Within r2SCAN meta-GGA, TaCoNiZn in No. 216 is found to have a density of states at the Fermi energy of 0.20 per eV per atom. Within MACE-MPA-0 (machine-learned potential), BeCd4Se3Te2 in No. 44 is found to have an atomic volume of 29.7 Å³/atom. Within r2SCAN+rVV10 with HSE06 band edges, the V_Se defect in ordered MgSe0.75S0.25 in No. 31 (site 2a at 0 0.16 0.62) (remark: further charges may be stable) is found to have a ZPL (h⁺ capture at q = 0) of 2.13 eV and a mean energy of the phonons coupled to hole capture by a centre of charge 0 of 26 meV. a (010)-oriented PbSnS2 surface in No. 59 (5.8 Å film) was studied in HSE06 hybrid DFT, where its surface ionization potential (IP) equals 4.59 eV. Yb(111) [Fm-3m]/Ca4P2O(001) [I4/mmm] was studied in r2SCAN+rVV10 (remark: this method failed a lab check: work of separation), where its work of separation per unit area equals 0.818 J m-2. Within r2SCAN+rVV10, Fr2AgScCl6 in No. 225 is found to have an energy above the ground-state hull of 0.0 meV per atom, a theoretical density of 4.74 g/cm3 and a formation energy E_f calculated with spin–orbit coupling (SOC) of -2.148 eV per atom. Within HSE06+D3, Sm-211 (BaSm2CuO5) (remark: 4f levels left out) is found to have a calculated energy band gap of 3.70 eV. Within r2SCAN meta-GGA, Cu2MgO4 in I41/amd is found to have an elastic stiffness C11 of 263 GPa, an elastic stiffness C12 of 58.8 GPa, an elastic stiffness C13 of 45.8 GPa, an elastic stiffness C33 of 69.3 GPa, an elastic stiffness C44 of 29.1 GPa and an elastic stiffness C66 of 5.1 GPa. Within r2SCAN+U, Mg12Cd2Zn4Ni3O21 in No. 164 is found to have an energy lowering from the most stable collinear to a spiral spin structure of 0.0 meV per magnetic atom, a deviation from collinearity of the nearest mutually rotated spins in the spin spiral of 0.00 ° and a spin-spiral twist rate q of 0 ° per nm. Within HSE06+D3, cubic boron antimonide is found to have a ΔHf of 0.28 eV per atom. Within r2SCAN meta-GGA, Y2GeS in No. 166 is found to have a ΔHf of -1.69 eV per atom. HfNb2Se5Te in No. 8 was studied in r2SCAN+rVV10, where its lowest optical phonon frequency at Γ (imaginary shown as negative) equals 46.98 cm-1. Within r2SCAN meta-GGA, YMg3 in No. 221 is found to have an ε″ (interband, 0.5 eV) of 58, an ε″ (interband, 0.75 eV) of 55, an ε″ (interband, 1 eV) of 33, an ε″ (interband, 1.25 eV) of 27, an ε″ (interband, 1.5 eV) of 18 and an ε″ (interband, 2 eV) of 10. C14H21NO3 in P21 was studied in r2SCAN+rVV10, where its average Bader volume per C atom equals 8.9 Å³, its average Bader volume per H atom equals 5.9 Å³, its average Bader volume per O atom equals 15.9 Å³ and its average Bader volume per N atom equals 13.5 Å³. Within r2SCAN meta-GGA, DyTaB4 in No. 191 is found to have a bulk resistivity at room temperature of 7.9 μΩ-cm. Within PET-MAD-S 1.6 (machine-learned potential), AlB2Sb3 in No. 156 is found to have an atomic volume of 21.6 Å³/atom. V3CrSe8 in No. 164 was studied in rVV10 (remark: doubtful: the cells may be in different spin or electronic states, so their differences needn't come from the stated change), where its highest Γ-point phonon frequency of the simulation cell equals 294.1 cm-1 and its largest local magnetic moment (spin contribution) equals 2.322 μB. LiCu2AsS4 in No. 121 was studied in r2SCAN meta-GGA, where its lowest optical phonon frequency at Γ (imaginary shown as negative) equals 81.35 cm-1. Pt2NiRu3 in No. 160 (on the lattice of Pt2NiAl3) was studied in HSE06 hybrid DFT, where its DOS near EF (about ±0.2 eV) equals 0.610 states/eV per atom. Within r2SCAN+rVV10, Bi6MnTe10 in No. 166 is found to have an average Bader volume per Bi atom of 27.1 Å³, an average Bader volume per Mn atom of 14.9 Å³ and an average Bader volume per Te atom of 39.6 Å³. Within DFT (PBEsol), the In_Sn defect (site 1 of 3) in Bi2Sn3As6 in No. 8 (1 in 9) is found to have a substitutional energy of 0.03 eV. Within r2SCAN shifted to the HSE06 gap, Eu5Ru2O12 in No. 12 is found to have a calculated E_onset − Eg of 0.02 eV, an absorption threshold for vertical transitions at α = 10 μm⁻¹ of 2.25 eV, a direct optical absorption coefficient α at λ = 589 nm of 0.58 per μm and a η_max of an ideal 0.5 μm thick solar cell (direct transitions only) of 20.0 %. The Zn_Ga defect in In2GaF5 in No. 15 was studied in r2SCAN+rVV10 with HSE06 band edges (remark: further charges may be stable), where its unpaired electron count at charge 0 equals 1 and its unpaired electron count at charge -1 equals 0.00. Within r2SCAN+rVV10, La8As3NSe4 in No. 166 is found to have an As 4p orbital occupancy per atom of 3.7, an As 4p-band center vs. EF (occupied states) of -2.57 eV, a N 2p orbital occupancy per atom of 4.0, a N 2p-band center vs. EF (occupied states) of -2.64 eV, a Se 4p orbital occupancy per atom of 4.5 and a Se 4p-band center vs. EF (occupied states) of -4.05 eV.